Calculated properties

| Compound | Space group | Case | Method | Remark | Result |
|---|---|---|---|---|---|
| Ag2InAlTe4 | I-4 | Sn on In's site | r²SCAN+rVV10 with HSE06 band edges | - | transition level ε(+/0) measured from the VBM 0.90 eV; donor ionization energy (+/0) 0.63 eV; acceptor ionization energy (0/-) 1.27 eV; transition level ε(0/-) measured down from the CBM 0.25 eV |
| hexagonal Bi2Ge3O9 | P63/m | H_{i} center | r²SCAN with HSE06 band edges | - | transition level ε(+/-) measured from the VBM 3.29 eV; transition level ε(+/-) measured down from the CBM 1.24 eV |
| Pr4Ga2O9 | P21/c | Ga on Pr's site, site 4e at 0.17 0.62 0.57 | r²SCAN with HSE06 band edges | 4f levels left out | transition level ε(3+/2+) measured from the VBM 0.78 eV; transition level ε(3+/2+) measured down from the CBM 4.38 eV; transition level ε(2+/0) measured from the VBM 1.10 eV; transition level ε(2+/0) measured down from the CBM 4.05 eV; transition level ε(0/2-) measured from the VBM 4.20 eV; transition level ε(0/2-) measured down from the CBM 0.96 eV |
| hexagonal ZnS | - | S_{Zn} center | HSE06 | - | transition level ε(2+/+) measured from the VBM 0.35 eV; transition level ε(2+/+) measured down from the CBM 3.09 eV; transition level ε(+/0) measured from the VBM 0.53 eV; donor ionization energy (+/0) 2.91 eV; acceptor ionization energy (0/-) 2.00 eV; transition level ε(0/-) measured down from the CBM 1.44 eV |
| C10H6N2O4 | P-1 | N vacancy, site 2i at 0.42 0.03 0.19 | HSE06 | - | transition level ε(+/0) measured from the VBM 0.14 eV; donor ionization energy (+/0) 2.70 eV; acceptor ionization energy (0/-) 2.52 eV; transition level ε(0/-) measured down from the CBM 0.31 eV |
| stannite-type HgCu2GeS4 | - | Hg_{Cu} center | r²SCAN with HSE06 band edges | further charges may be stable | transition level ε(+/0) measured from the VBM 1.08 eV; donor ionization energy (+/0) 0.01 eV |
| double perovskite YSr2SbO6 | - | Mn_{Sb} center | HSE06 | - | transition level ε(2-/3-) measured from the VBM 4.55 eV; transition level ε(2-/3-) measured down from the CBM 1.22 eV |
| rhombohedral BaSiF6 | R-3m | Al_{Si} center | HSE06 | further charges may be stable | acceptor ionization energy (0/-) 1.09 eV; transition level ε(0/-) measured down from the CBM 9.07 eV |
| 2H-WSe2 | P63/mmc | P on Se's site next to a vacancy of W | r2SCAN | P_Se–v_W(-3) may not be converged; P_Se–v_W can rearrange into a lower defect | transition level ε(2-/3-) measured from the VBM 1.18 eV |
| trigonal SnGaBaH | P3m1 | Ba_{i} center | r²SCAN with HSE06 band edges | further charges may be stable | transition level ε(2+/+) measured from the VBM 0.80 eV; transition level ε(2+/+) measured down from the CBM 0.02 eV |
| bixbyite In2O3 | Ia-3 | Sn on In's site, site 8a at 0 0 0 | HSE06 | further charges may be stable | transition level ε(+/0) measured from the VBM 2.57 eV; donor ionization energy (+/0) 0.03 eV |
| orthorhombic CuBSe2 | Pna21 | H_{i} center | DD-RSH-CAM | - | transition level ε(+/-) measured from the VBM 0.62 eV; transition level ε(+/-) measured down from the CBM 2.25 eV |
| tetragonal BaS3 | P-421m | V_{S} center, 4e site (0.18, 0.68, 0.48) | HSE06 | further charges may be stable | transition level ε(+/0) measured from the VBM 0.16 eV; donor ionization energy (+/0) 2.32 eV |
| monoclinic Ga4MgO7 | C2/c | Mg_{Ga} center, crystallographic site 8f, atomic coordinates (0.12, 0.44, 0.71) | r²SCAN with HSE06 band edges | - | acceptor ionization energy (0/-) 1.70 eV; transition level ε(0/-) measured down from the CBM 2.80 eV |
| monoclinic ZnGaInO4 | P2/m | V_{Ga} center, compositionally ordered alloy | HSE06 | the host may rearrange around v_Ga(0); v_Ga can rearrange into a lower defect | transition level ε(0/3-) measured from the VBM 1.64 eV; transition level ε(0/3-) measured down from the CBM 1.34 eV |
| cubic SnSr6O8 | Fm-3m | Sn_{i} center | HSE06 | further charges may be stable | transition level ε(4+/3+) measured from the VBM 1.55 eV; transition level ε(4+/3+) measured down from the CBM 2.42 eV; transition level ε(3+/2+) measured from the VBM 1.61 eV; transition level ε(3+/2+) measured down from the CBM 2.36 eV; transition level ε(2+/0) measured from the VBM 3.56 eV; transition level ε(2+/0) measured down from the CBM 0.41 eV |
| rhombohedral TiS2 | R-3m | Ti_{i} center | r²SCAN+rVV10 with HSE06 band edges | further charges may be stable | transition level ε(+/0) measured from the VBM 0.65 eV; donor ionization energy (+/0) 0.00 eV |
| orthorhombic ZnHgSe2 | Pna21 | Li_{Hg} center | r²SCAN+rVV10 with HSE06 band edges | - | acceptor ionization energy (0/-) 0.05 eV; transition level ε(0/-) measured down from the CBM 1.02 eV |
| zinkosite (ZnSO4) | - | F_{O} center, 4c site (0.13, 0.25, 0.77) | r²SCAN with HSE06 band edges | By its imaginary polar vibration the perfect crystal would distort at 0 K, and these numbers are for the undistorted form | transition level ε(+/-) measured from the VBM 3.36 eV; transition level ε(+/-) measured down from the CBM 2.87 eV |
| orthorhombic HfO2 | Pca21 | N_{O} center, 4a position with (x, y, z) = (0.13, 0.43, 0.36) | r²SCAN with HSE06 band edges | further charges may be stable | transition level ε(3+/2+) measured from the VBM 1.28 eV; transition level ε(3+/2+) measured down from the CBM 4.80 eV; transition level ε(2+/0) measured from the VBM 1.57 eV; transition level ε(2+/0) measured down from the CBM 4.51 eV; acceptor ionization energy (0/-) 2.30 eV; transition level ε(0/-) measured down from the CBM 3.78 eV |
| Al3NO3 glass | - | Ni_{Al} center, mean across sites | HSE06 | this method failed its lab check in oxides; a learned potential made the glass | acceptor ionization energy (0/-) 1.61 eV; transition level ε(0/-) measured down from the CBM 2.96 eV |
| monoclinic GaLa2N3 | C2/c | Cr_{Ga} center | HSE06 | - | acceptor ionization energy (0/-) 2.23 eV; transition level ε(0/-) measured down from the CBM 0.40 eV; transition level ε(-/2-) measured from the VBM 2.32 eV; transition level ε(-/2-) measured down from the CBM 0.31 eV |
| monoclinic Bi2Sr2O2Se3 | C2/m | Ni_{Bi} center | HSE06 | further charges may be stable | transition level ε(-/2-) measured from the VBM 1.55 eV; transition level ε(-/2-) measured down from the CBM 0.14 eV |
| orthorhombic Sn7Ti3O20 | Cmmm | O_{i} center | HSE06 | further charges may be stable | transition level ε(0/2-) measured from the VBM 2.72 eV; transition level ε(0/2-) measured down from the CBM 0.99 eV |